With r²SCAN+D4, we obtain for rhombohedral Bi (R-3m) a ΔHf of 0.00 eV/atom.

Calculations on BaPdS2 (Cmcm) with r²SCAN+rVV10 with HSE06 band edges (remark: only lower bounds) yield a p-type doping limit above the VBM of -0.35 eV and an n-type doping limit below the CBM of -0.44 eV.

Calculations on CrRh5 (C2/m) with DFT-r2SCAN yield a G of 143 GPa and a Young's modulus of 358 GPa.

Calculations on 4H-Ge with r²SCAN+SOC (remark: The undoped crystal's own electrons and holes change the coefficient by 10 μV/K or more up to 10¹⁸ per cm³ at 300 K, up to 10¹⁹ at 600 K and up to 10²⁰ at 900 K, and the second set's often at heavier doping and lower temperature too. Those values, of which some even have their sign reversed, hang on the gap, and on giving electrons and holes the same relaxation time. r2SCAN usually makes a gap too narrow) yield an intrinsic σ/τ at 300 K of 0.032 ×10¹⁸ per Ω m s, an intrinsic σ/τ at 600 K of 0.54 ×10¹⁸ per Ω m s and an intrinsic σ/τ at 900 K of 2.0 ×10¹⁸ per Ω m s.

Calculations on PtBi4 (C2/c) with r²SCAN+rVV10 yield a calculated band-gap energy (incl. SOC) of 0.00 eV.

With r²SCAN+rVV10, we obtain for glassy tin indium oxide (In/(Sn+In) = 0.21) (remark: a learned potential made the glass) a density of 6.663 g cm⁻³, a Young's modulus of 129.059 GPa, an average cation coordination of 5.913, an average bond length of 2.090 angstrom and a formation energy per atom of -1.750 eV/atom.

Calculations on cubic perovskite CsCdF3 (Pm-3m) with DFT-r2SCAN yield a formation energy relative to the convex hull of 0.0 meV per atom, a cohesive energy per atom of 3.61 eV/atom and a density of 5.60 g cm⁻³. When it is measured, the density is 5.639 g/cm³ (perovskite (cubic), 298 K, X-ray).

Calculations on LiAgPdF6 (P-31c) with DFT-r2SCAN yield an electron effective mass of 5.10 m0.

With r²SCAN with HSE06 band edges, we obtain for the Mg_{La} defect in cubic La2O3 (Ia-3) (crystallographic site 8a located at 0, 0, 0) a zero-phonon energy for electron capture at a centre of charge 0 of 3.93 eV, a relaxation energy E_rel (electron capture, initial charge 0) of 1.41 eV, an average phonon energy ⟨ħω⟩ for electron trapping at a defect of charge 0 of 47 meV, a HR factor S, lower limit (e⁻ capture, charge state 0) of 29.8 and a vertical emission energy for radiative electron capture by the 0 state of 2.53 eV.

With DFT-r2SCAN, we obtain for Ag4Au3Ga (Immm) a Fermi-level DOS projected onto Ag 4d orbitals (per eV per Ag atom) of 0.049, a Fermi-level DOS projected onto Au 5d orbitals (per eV per Au atom) of 0.083, a Fermi-level DOS projected onto Ga 4s orbitals (per eV per Ga atom) of 0.14 and a Fermi-level DOS projected onto Ga 4p orbitals (per eV per Ga atom) of 0.53.

Calculations on AuC3NH5Cl (P21/m) with r²SCAN+rVV10 yield an elastic tensor component C11 of 15.7 GPa, an elastic tensor component C12 of 7.3 GPa, an elastic tensor component C13 of 14.6 GPa, an elastic tensor component C22 of 22.9 GPa, an elastic tensor component C23 of 5.7 GPa and an elastic tensor component C33 of 28.2 GPa.

With DFT-r2SCAN, we obtain for Hf2Pd9Ag (P4/mmm) a ⟨V_Bader⟩(Hf) of 12.3 Å3, a ⟨V_Bader⟩(Pd) of 16.5 Å3 and a ⟨V_Bader⟩(Ag) of 15.6 Å3.

With RPA+ on HSE06's orbitals, we obtain for interstitial phosphorus (P_{i}) diffusion in rutile TiO2 (q = +5) (remark: In r2SCAN a form with the displaced host atom further from the guest, or the host further rearranged, lies up to 0.5 eV below the lowest compact form; this method missed its lab check) a barrier height for migration in the [0 0 1] direction of 0.64 eV.

With HSE06+SOC, we obtain for electrons in InAl11O17 (P63/mmc) a peak τ-scaled power factor σS²/τ at 300 K of 14 ×10¹⁰ W/(m K² s), a peak τ-scaled power factor σS²/τ at 600 K of 21 ×10¹⁰ W/(m K² s) and a peak τ-scaled power factor σS²/τ at 900 K of 23 ×10¹⁰ W/(m K² s).

Calculations on mobile electrons in MgB12C2 (C2/c) with HSE06+SOC yield a peak τ-scaled power factor σS²/τ at 300 K of 11 ×10¹⁰ W/(m K² s), a peak τ-scaled power factor σS²/τ at 600 K of 35 ×10¹⁰ W/(m K² s) and a peak τ-scaled power factor σS²/τ at 900 K of 64 ×10¹⁰ W/(m K² s).

Calculations on AlNb4 (C2/m) with DFT-HSE06 yield a volume of 17.5 Å3/atom.

With DFT-r2SCAN, we obtain for Mg8Ni2Rh (C2/m) a B0 of 66 GPa.

Calculations on LiPt3B (P-62m) with DFT-r2SCAN yield an interband imaginary permittivity ε″ at 0.5 eV of 27, an interband imaginary permittivity ε″ at 0.75 eV of 18, an interband imaginary permittivity ε″ at 1 eV of 31, an interband imaginary permittivity ε″ at 1.25 eV of 34, an interband imaginary permittivity ε″ at 1.5 eV of 28 and an interband imaginary permittivity ε″ at 2 eV of 18.

Calculations on PdCuAuGa (Pmmm) with DFT-r2SCAN yield a DOS at the Fermi level (SOC included) of 0.44 per eV per atom.

Calculations on D022 NbAl3 with PBEsol with the coupling to phonons yield a Sommerfeld coefficient of 1.73 mJ/(mol K²).

Calculations on Hf3MoB4 (Pm) with DFT-r2SCAN yield a g(EF) of 0.34 per eV per atom.

Calculations on KCo2Se3 (P21/m) with DFT-r2SCAN yield a hole mass 8° off the c-axis of 1.1 m0, an effective hole mass parallel to b of 2.0 m0 and a hole effective mass mh* at 8° from the (100) normal of 9.2 m0.

With DFT-r2SCAN, we obtain for YBiGeO5 (Pbca) a formation energy relative to the convex hull of 0.0 meV per atom, a cohesive energy per atom of 5.46 eV/atom, a density of 6.62 g cm⁻³ and a ΔHf (incl. SOC) of -2.340 eV/atom.

Calculations on mobile electrons in Cd2GeSiP4 (I-4) with r²SCAN+SOC yield a Seebeck coefficient α for a doping density of 1e+18/cm³ at 300 K of -450 uV/K, a Seebeck coefficient α for a doping density of 1e+19/cm³ at 300 K of -266 uV/K, a Seebeck coefficient α for a doping density of 1e+20/cm³ at 300 K of -138 uV/K and a Seebeck coefficient α for a doping density of 1e+21/cm³ at 300 K of -44 uV/K.